Task: estimate the HSE06+D3 result for AlClBrI (P21/m).
Answer: conventional cell volume 324.6 Å³, number of formula units Z 2 and volume per atom 40.57 Å³

Task: estimate the r2SCAN meta-GGA result for NaAcPo<sub>2</sub> (#166).
Answer: cell volume V (hexagonal axes) 473.0 Å³ and number of formula units Z 3

Q: What does GGA-PBEsol give for Zr<sub>2</sub>V<sub>2</sub>CN<sub>3</sub> (#6)?
A: The unit cell volume is 82.31 Å³ and the number of atoms in the cell is 8.

Q: What does r2SCAN+D3(BJ) give for GaBiSe<sub>2</sub>Te (#156)?
A: The unit cell volume (Z = 1) is 134.3 Å³ and the volume per atom is 26.85 Å³.